Simulation summary

| Formula | Space group | Theory | Result |
|---|---|---|---|
| AlAsGeSe | P3m1 | MACE-MPA-0+D3(BJ) (machine-learned potential) | G$_{VRH}$ 19.04 GPa; Hill-averaged Young's modulus 47.89 GPa; elastic modulus C$_{11}$ 98.64 GPa; elastic modulus C$_{12}$ 30.82 GPa; elastic modulus C$_{13}$ 10.11 GPa; elastic modulus C$_{33}$ 37.54 GPa |
| C$_{10}$H$_{15}$ClN$_{4}$O$_{2}$S | P$\bar{1}$ | r2SCAN+rVV10 | mean Bader charge on carbon atoms 0.39 e; mean Bader charge on hydrogen atoms 0.23 e; mean Bader charge on oxygen atoms -1.18 e; mean Bader charge on nitrogen atoms -1.07 e; mean Bader charge on sulfur atoms 0.03 e; mean Bader charge on chlorine atoms -0.77 e |
| Co$_{2}$Sc$_{3}$Ge$_{3}$ | Cmcm | DFT-PBEsol | crystallographic density D$_{x}$ 6.12 g/cm³; E$_{compound}$ − E$_{competing}$ phases 18 meV/atom; total density of states (TDOS) at E$_{F}$ 0.52 per eV per atom |
| ordered CuSe$_{0.5}$S$_{0.5}$ | I$\bar{4}$2d | DFT (r2SCAN) | V$_{zz}$(S) -0.24 ×10²¹ V/m²; S quadrupolar asymmetry parameter η$_{Q}$ 0.00; unsigned quadrupole coupling constant (QCC) of S 0.410 MHz; S NQR frequency ν$_{NQR}$ (highest line) 0.205 MHz |